Calculated properties

## CuIn4AlO8 (F-43m)
BEEF-vdW results
magnetic moment per formula unit: 0.20 μB

## cubic N2OSr4 (#227)
DFT (r2SCAN) results
magnetic moment per formula unit: 0.00 μB

## tetragonal Ru2Si2Y (#139)
DFT (r2SCAN) results
magnetic moment per formula unit: 0.00 μB

## rhombohedral CoRh (#166)
DFT-PBE results
remark: another spin order may be lower
magnetic moment per formula unit: 2.50 μB

## InP
r²SCAN+rVV10 results
magnetic moment per formula unit: 0.00 μB

## triclinic Cu3O8V2 (#2)
DFT (r2SCAN) results
magnetic moment per formula unit: 0.00 μB

## tetragonal FeNi2Zn (#123)
DFT (r2SCAN) results
remark: the magnetic order is undecided
magnetic moment per formula unit: 3.9 μB

## alpha-GdKO8W2
DFT (r2SCAN) results
magnetic moment per formula unit: 0.00 μB

## hexagonal CrPS3 (#173)
DFT-PBE results
magnetic moment per formula unit: 0.00 μB

## tetragonal HgVW3 (#129)
DFT (r2SCAN) results
magnetic moment per formula unit: 1.68 μB

## MnVSi2 (P21)
DFT-PBEsol results
remark: another spin order may be lower
magnetic moment per formula unit: 0.74 μB

## Zr2Ru (I4/mcm)
DFT (r2SCAN) results
magnetic moment per formula unit: 0.00 μB